Simulation summary

Crystal, Symmetry, System, Functional, Remark, Result, expt.
(H3O)2SO4·6H2O, Cc, -, r2SCAN+rVV10, -, n(H 1s) per atom summed over filled states 0.4; normalized first moment of the occupied H 1s projected density of states about the VBM -6.71 eV; n(S 3p) per atom summed over filled states 1.2; normalized first moment of the occupied S 3p projected density of states about the VBM -5.55 eV; n(O 2p) per atom summed over filled states 5.0; normalized first moment of the occupied O 2p projected density of states about the VBM -3.29 eV, -
C24H10Cl4N2, C2/c, -, r2SCAN+rVV10, -, shortest C–H bond length 1.08 Å; shortest C–N bond length 1.16 Å; C–C nearest-neighbor distance 1.36 Å; shortest C–Cl bond length 1.70 Å, -
amorphous ZnSnO3, -, "interstitial C, mean over sites", HSE06, this method missed its lab check; a learned potential made the glass; only 1 of 6 sites gave a value, "+3 → +4 charge transition level above the valence band top, atoms fixed in the relaxed structure of charge state +3 -0.48 eV; vertical charge transition level below the CBM, charge +3 to +4 3.15 eV; +3 → +2 charge transition level above the valence band top, atoms fixed in the relaxed structure of charge state +3 2.66 eV; vertical charge transition level below the CBM, charge +3 to +2 0.00 eV; 0 → +1 charge transition level above the valence band top, atoms fixed in the relaxed structure of charge state 0 0.64 eV; vertical charge transition level below the CBM, charge 0 to +1 1.76 eV", -
RhIr3, Pm-3m, -, HSE06, -, calculated bandgap energy 0.00 eV, -
YMg3Pd4, P4/mmm, -, r2SCAN, -, principal component of the electric field gradient at the yttrium site 2.91 ×10²¹ V/m²; yttrium electric field gradient (EFG) asymmetry parameter 0.00; principal component of the electric field gradient at the palladium site 4.60 ×10²¹ V/m²; palladium electric field gradient (EFG) asymmetry parameter 0.95; Pd quadrupolar coupling constant CQ (absolute value) 73.5 MHz; position of the highest-frequency peak in the palladium NQR spectrum 19.6 MHz, -
Co5PdNi2, R3m, at 5 GPa, r2SCAN, -, total magnetic moment per atom 1.37 μ_B/atom, -
Ba2Au4In2Ga, I4/mmm, -, r2SCAN, -, n(Ba 5p) per atom summed over filled states 6.0; occupied Ba 5p band center relative to the Fermi level -14.01 eV; n(Au 5d) per atom summed over filled states 9.7; occupied Au 5d band center relative to the Fermi level -4.67 eV; n(In 5s) per atom summed over filled states 1.5; occupied In 5s band center relative to the Fermi level -5.24 eV, -
La2Ir3PdSn4, P-4m2, -, r2SCAN, -, ⟨q_Bader⟩(La) 1.64 e; ⟨q_Bader⟩(Ir) -1.45 e; ⟨q_Bader⟩(Pd) -0.65 e; ⟨q_Bader⟩(Sn) 0.43 e, -
Sr2NiO2ClI, I4mm, -, r2SCAN, -, calculated bandgap energy 0.00 eV, -
Fr2AgAmBr6, Fm-3m, -, r2SCAN+rVV10, -, Am-site μ_spin magnitude (incl. SOC) 5.66 Bohr magnetons, -
Rb2TeF6, I4/m, -, r2SCAN, -, cell volume per atom 20.7 Å³/atom, -
zinc blende beryllium sulfide, -, conduction electrons, r2SCAN + SOC, -, thermoelectric power (TEP) at room temperature with doping of 1e+18 per cubic centimetre -471 uV/K; thermoelectric power (TEP) at room temperature with doping of 1e+19 per cubic centimetre -276 uV/K; thermoelectric power (TEP) at room temperature with doping of 1e+20 per cubic centimetre -107 uV/K; thermoelectric power (TEP) at room temperature with doping of 1e+21 per cubic centimetre -27 uV/K, -
ML BiOI contacted by Pb (111), -, -, r2SCAN+rVV10 with HSE06 band edges, "this method failed a lab check: a barrier's change between two contacts, against spectra", electron Schottky barrier -0.470 eV; hole Schottky barrier 2.53 eV, -
MgZn4Ga5, C2/m, -, r2SCAN, -, formation energy per atom 0.05 eV per atom, -
Ba3Te2Br, C2/m, -, r2SCAN+rVV10, -, average Bader volume of Ba 30.5 Å3; average Bader volume of Te 54.3 Å3; average Bader volume of Br 42.7 Å3, -
La8PTe4S3, R-3m, -, r2SCAN+rVV10, -, C11 118 GPa; C12 36.6 GPa; C13 53.8 GPa; C33 106 GPa; C44 56.6 GPa; C14 -24.9 GPa, -
La10Sn3P3, P-62m, -, r2SCAN, -, "Drude plasma frequency 1.32 eV; √⟨v_F²⟩ 1.59 ×10⁵ m/s; ρ0λ product 51.9 ×10⁻¹⁶ Ω m²; ωp,min 1.30 eV; largest intraband plasma frequency 1.33 eV; ρ × λ (best axis) 49.1 ×10⁻¹⁶ Ω m²", -
SrRuO3, I4/mcm, dilute Bi solute, r2SCAN, it replaces Sr; with a chemical potential of -5.42 eV for the replaced atom, solution energy referenced to the solute's elemental chemical potential -0.42 eV, -
IrSbS, Pca21, "(100) surface, 6.0 Å film", PBEsol, -, surface ionization potential (IP) 4.81 eV, -
Bi2Te2O5(TeO3)2, P2_1/c, -, r2SCAN shifted to the HSE06 gap, -, refractive index at 589 nm at 15° to the c axis 2.24; nb(589 nm) 2.32; real part of the refractive index at 589 nm with the electric field 30° off the a axis 2.33, "Bi2Te2O5(TeO3)2 (chekhovichite, P21): refractive index 2.45 (at 589 nm, least principal value)"
Fe6SiGe2, P-62m, -, HSE06, doubtful, formation energy per atom -0.01 eV per atom, -
La2AsS, P4/mmm, -, HSE06, -, lowest zone-centre optic mode frequency (negative when imaginary) 85.33 cm^-1, -
"amorphous silicon barium aluminum oxynitride (Ba/(Si+Ba+Al) = 0.33, Al/(Si+Ba+Al) = 0.32, N/(N+O) = 0.24)", -, -, r2SCAN+rVV10, a learned potential made the glass, harmonic specific heat at 100 K 0.202 kJ/(kg K); harmonic specific heat at 150 K 0.290 kJ/(kg K); harmonic specific heat at 200 K 0.363 kJ/(kg K); harmonic specific heat at 250 K 0.422 kJ/(kg K); harmonic specific heat at room temperature 0.470 kJ/(kg K); harmonic specific heat at 400 K 0.538 kJ/(kg K), -
Pd6Ge2P, P-62m, -, r2SCAN, -, "Drude plasma frequency 4.29 eV; √⟨v_F²⟩ 7.83 ×10⁵ m/s; ρ0λ product 21.5 ×10⁻¹⁶ Ω m²; ωp,min 3.92 eV; largest intraband plasma frequency 4.46 eV; ρ × λ (best axis) 19.3 ×10⁻¹⁶ Ω m²", -